Compound, Symmetry, Case, Method, Remark, Result, experiment
"amorphous Co-P-B (18 at.% P and 12 at.% B, balance Co)", -, -, r2SCAN, a learned potential made the glass, specific mass 7.81 g/cm3, -
HfZrIn6, P4/nmm, 2 + 2 superlattice, r2SCAN, -, volumetric mass density 8.974 g/cm3; average nearest-neighbor distance 3.051 angstrom; a-axis length 4.315 angstrom; unit-cell edge length c 19.06 angstrom; mean separation ⟨d⟩ between zirconium and its 12 closest neighbors 3.167 angstrom; mean separation ⟨d⟩ between hafnium and its 12 closest neighbors 3.154 angstrom, -
YBi12O20, I23, -, r2SCAN, -, volumetric mass density 9.09 g/cm3, -
Ni2ZnAs2, P-1, -, r2SCAN+rVV10, -, volumetric mass density 7.74 g/cm3; decomposition energy ΔE_d (compound minus competing phases) 10 meV per atom; cohesive energy E_c 3.80 eV per atom; DOS at the Fermi level 0.34 per eV per atom, -
Sc6Se5S, #189, -, r2SCAN, -, volumetric mass density 4.772 g/cm3; average nearest-neighbor distance 2.678 angstrom; a-axis length 6.536 angstrom; unit-cell edge length c 6.552 angstrom; mean separation ⟨d⟩ between sulfur and its 6 closest neighbors 2.639 angstrom; mean separation ⟨d⟩ between selenium and its 6 closest neighbors 2.745 angstrom, -
NiCl2, #60, -, r2SCAN+U, -, volumetric mass density 3.76 g/cm3, NiCl2 (R-3m): density 3.51 g/cm³ (298 K)
amorphous zinc tin indium germanium oxide (Zn0.58Sn0.25In0.1Ge0.07O1.37), -, -, r2SCAN+rVV10, a learned potential made the glass, gravimetric density 6.111 g/cm3; Young modulus 109.885 GPa; average cation coordination 4.936; bond length averaged over all bonds 2.026 angstrom; formation energy E_f -1.674 eV per atom, -
amorphous tin silicon indium oxide (Sn0.56Si0.23In0.21O1.895), -, -, r2SCAN+rVV10, a learned potential made the glass, specific mass 5.68 g/cm3, -
TiFeCoSi, #93, -, PBEsol, -, volumetric mass density 6.955 g/cm3; average nearest-neighbor distance 2.419 angstrom; a-axis length 5.687 angstrom; unit-cell edge length c 5.633 angstrom, -
KC3O4N3, #11, -, r2SCAN, -, volumetric mass density 1.92 g/cm3; decomposition energy ΔE_d (compound minus competing phases) 505 meV per atom; cohesive energy E_c 4.98 eV per atom, -
LaNiAs2, #11, NM calculation, r2SCAN, -, volumetric mass density 6.99 g/cm3; cohesive energy E_c 4.58 eV per atom; DOS at the Fermi level 0.816 per eV per atom, -
Th3Ni2B2C3, #139, -, r2SCAN, -, volumetric mass density 10.01 g/cm3; decomposition energy ΔE_d (compound minus competing phases) 7 meV per atom; cohesive energy E_c 6.77 eV per atom; DOS at the Fermi level 0.44 per eV per atom, -